| compound | space group | theory | result |
|---|---|---|---|
| Ba5Ru2O10 | C222_1 | r²SCAN | electron mass (along b) 2.2 m_e; electron mass (along a) 6.3 m_e |
| C2H6TeI2 | C2/c | r2SCAN+rVV10 | electron mass (along [101]) 0.11 m_e; electron mass (along b) 6.9 m_e; electron mass (along [10−1]) 8.6 m_e |
| MgSiO3 | Pbca | r²SCAN | electron mass (along a) 0.41 m_e; electron mass (along c) 0.45 m_e; electron mass (along b) 0.48 m_e |
| Pb3(B3O7)(NO3) | Pnma | r²SCAN | electron mass (along b) 2.0 m_e; electron mass (along c) 9.6 m_e; electron mass (along a) 42 m_e |
| NaBaAgGeS4 | I-4 | r²SCAN | electron mass (in the ab plane) 0.69 m_e; electron mass (along c) 0.50 m_e |
| Ta3Br7 | Cmce | r2SCAN+rVV10 | electron mass (along a) 6.4 m_e; electron mass (along b) 7.4 m_e; electron mass (along c) 8.8 m_e |
| Fr2In4O7 | P-31m | r²SCAN | electron mass (in the ab plane) 0.24 m_e; electron mass (along c) 0.22 m_e |
| K2SrTiO4 | Pmn2_1 | r²SCAN | electron mass (along c) 0.60 m_e; electron mass (along a) 0.65 m_e; electron mass (along b) 0.72 m_e |
| Ag2SnGeS4 | Ama2 | r²SCAN | electron mass (along a) 0.24 m_e; electron mass (along b) 1.2 m_e; electron mass (along c) 2.0 m_e |
| C11H15BO3 | P-1 | r2SCAN+rVV10 | electron mass (at 14° from the normal to the bc plane) 18 m_e; electron mass (at 14° from [11−1]) 30 m_e |
| Mg5ZnO6 | C2/m | r²SCAN | electron mass (at 28° from the normal to the bc plane) 0.36 m_e; electron mass (along b) 0.36 m_e; electron mass (at 28° from c) 0.36 m_e |
| Tl2TeOF4 | Cmcm | r2SCAN+rVV10 | electron mass (along c) 0.33 m_e; electron mass (along a) 0.60 m_e; electron mass (along b) 1.8 m_e |
| C10H12Ag2N2O6S8 | P2_1/c | r2SCAN+rVV10 | electron mass (along c) 1.0 m_e; electron mass (along b) 22 m_e |
| Cs2NbBrCl6 | P-1 | r2SCAN+rVV10 | electron mass (at 6° from b) 2.9 m_e; electron mass (at 11° from a) 4.7 m_e; electron mass (at 8° from the normal to the ab plane) 12 m_e |
| C2H8NNaO6P2 | P-1 | r2SCAN+rVV10 | electron mass (at 26° from [101]) 0.71 m_e; electron mass (at 7° from [110]) 0.76 m_e; electron mass (at 12° from [1−1−1]) 1.0 m_e |
| NaNpO4 | Cmmm | r²SCAN | electron mass (along c) 2.8 m_e; electron mass (along b) 39 m_e |
| Na2Pt(BO3)2 | R-3 | r²SCAN | electron mass (in the ab plane) 2.6 m_e; electron mass (along c) 2.5 m_e |
| ZnPu2F8 | C2/m | r²SCAN | electron mass (along c) 14 m_e |
| RbCaCuF6 | Imma | r²SCAN | electron mass (along b) 1.7 m_e; electron mass (along c) 46 m_e |
| BaDy2Se4 | Pnma | r2SCAN+rVV10 | electron mass (along b) 0.27 m_e; electron mass (along c) 0.60 m_e; electron mass (along a) 1.0 m_e |
| C6H4HgN4S2 | C2/c | r2SCAN+rVV10 | electron mass (at 7° from the normal to the ab plane) 3.0 m_e; electron mass (along b) 6.3 m_e; electron mass (at 7° from a) 6.5 m_e |
| Tl3BSe3 | P2_1/m | r2SCAN+rVV10 | electron mass (along b) 0.20 m_e; electron mass (at 16° from a) 0.25 m_e; electron mass (at 16° from the normal to the ab plane) 0.94 m_e |
| MgGa2H2F6 | P-3m1 | r2SCAN+rVV10 | electron mass (in the ab plane) 0.79 m_e; electron mass (along c) 0.59 m_e |
| CsScNpSe5 | Cmcm | r2SCAN+rVV10 | electron mass (along a) 4.1 m_e; electron mass (along c) 27 m_e |